Calculated properties

Zr₃Si₃N₈ (R3̄m) was studied in PBE, where its unit-cell volume (hexagonal axes) equals 471.4 Å³, its number of atoms in the cell equals 42 and its volume per atom equals 11.22 Å³.
C₆H₆NBr₃ (P2₁/m) was studied in r2SCAN+D4, where its unit cell volume (32 atoms) equals 444.2 Å³.